cubic CrHg₆ [No. 225] | PET-OMat-S (machine-learned potential) | unit cell volume: 712.3 Å³ | number of formula units Z: 4
rhombohedral InTe₂ [No. 166] | r2SCAN+rVV10 | unit cell volume (hexagonal axes, 18 atoms): 649.1 Å³ | volume per atom: 36.06 Å³
tetragonal In₂MoTi₃ [No. 123] | PET-MAD-S 1.6 (machine-learned potential) | unit cell volume: 108.0 Å³ | number of atoms in the cell: 6 | volume per atom: 18.00 Å³
hexagonal AuCuGa₂O₄ [No. 187] | LAK | unit cell volume: 96.02 Å³ | number of formula units Z: 1
cubic InSi [No. 216] | DFT-LDA | unit cell volume: 211.4 Å³ | number of formula units Z: 4 | volume per atom: 26.43 Å³
Sc2NiPtGa4 [Amm2] | r2SCAN meta-GGA | unit cell volume (16 atoms): 258.2 Å³
orthorhombic Cu₂P₅SbTi₄ [No. 42] | r2SCAN meta-GGA | unit cell volume: 736.2 Å³ | number of formula units Z: 4
trigonal Ga₆SSe₅ [No. 156] | HSE06+D3(BJ) | unit cell volume (Z = 1): 277.2 Å³
monoclinic AgAl₂LiSe₃Te [No. 8] | PET-OMat-S (machine-learned potential) | unit cell volume (16 atoms): 412.5 Å³
tetragonal AlGaSb₂ [No. 115] | PET-MAD-S 1.6 (machine-learned potential) | unit cell volume: 117.0 Å³ | number of formula units Z: 1 | volume per atom: 29.25 Å³
rhombohedral O₃SrTa [No. 166] | GGA-PBEsol | unit cell volume (hexagonal axes, Z = 3): 194.5 Å³
rhombohedral Ho₃IO₈ [No. 166] | GGA-PBE | unit cell volume (hexagonal axes): 470.9 Å³ | number of formula units Z: 3 | volume per atom: 13.08 Å³
Li3GdSb2 [P-3m1] | r2SCAN meta-GGA | unit cell volume: 129.8 Å³ | number of formula units Z: 1
hexagonal BaPb₂Rh₃ [No. 183] | r2SCAN meta-GGA | unit cell volume (Z = 1): 133.8 Å³
monoclinic BiHf₂KO₆ [No. 12] | MACE-MPA-0 (machine-learned potential) | unit cell volume (Z = 2): 372.1 Å³
rhombohedral Ge₅Mn₁₂ [No. 155] | r2SCAN meta-GGA | unit cell volume (hexagonal axes): 751.2 Å³ | number of formula units Z: 3
rhombohedral AgBrGaN [No. 160] | r2SCAN meta-GGA | unit cell volume (hexagonal axes): 207.0 Å³ | number of atoms in the cell: 12
orthorhombic CCsN [No. 38] | r2SCAN meta-GGA | unit cell volume: 153.6 Å³ | number of formula units Z: 2 | volume per atom: 25.60 Å³
orthorhombic sodium metasilicate [No. 36] | r2SCAN0 | unit cell volume (24 atoms): 300.5 Å³
Ta2WN3 [P-62m] | MACE-MPA-0 (machine-learned potential) | unit cell volume (6 atoms): 65.82 Å³ | volume per atom: 10.97 Å³
rhombohedral C₂Ti₃V [No. 166] | HSE06 hybrid DFT | unit cell volume (hexagonal axes, Z = 6): 445.0 Å³
cubic AuCuY₂ [No. 225] | CHGNet 0.3.0 (machine-learned potential) | unit cell volume (16 atoms): 359.2 Å³
cubic AsBaHgNa [No. 216] | PBEsol+D3(BJ) | unit cell volume (Z = 4): 423.4 Å³
trigonal CdS₂Zn [No. 156] | GGA-PBEsol | unit cell volume: 87.72 Å³ | number of formula units Z: 1 | volume per atom: 21.93 Å³
trigonal GeLaO₆Te [No. 149] | r2SCAN meta-GGA | unit cell volume (Z = 1): 123.3 Å³ | volume per atom: 13.70 Å³
tetragonal InN₄NbW [No. 129] | r2SCAN meta-GGA | unit cell volume (Z = 2): 199.5 Å³
WMoO6 [Amm2] | rev-vdW-DF2 | unit cell volume: 203.7 Å³ | number of formula units Z: 2
monoclinic As₃Ca₄H₄PZn₄ [No. 8] | PET-OMat-S (machine-learned potential) | unit cell volume (32 atoms): 572.0 Å³
cubic YZn₂Zr [No. 225] | r2SCAN+D3(BJ)-ATM | unit cell volume: 321.3 Å³ | number of formula units Z: 4
rhombohedral F₆GeZr [No. 146] | HSE06 hybrid DFT | unit cell volume (hexagonal axes): 439.9 Å³ | number of formula units Z: 3 | volume per atom: 18.33 Å³
orthorhombic gallium(III) sulfide [No. 36] | DFT-LDA | unit cell volume: 385.7 Å³ | number of atoms in the cell: 20
tetragonal Cu₂O₂S [No. 82] | r2SCAN+D4 | unit cell volume (Z = 4): 282.4 Å³